DFT results

La2NHTe [I-4m2], at 300 K
functional: DFT (r2SCAN)
grain-interior phonon thermal conductivity parallel to a at 100 nm grain size: 5.1 W m⁻¹ K⁻¹
κL along b in a single 100 nm grain: 5.1 W m⁻¹ K⁻¹
c-axis lattice thermal conductivity of a single 100 nm grain: 1.8 W m⁻¹ K⁻¹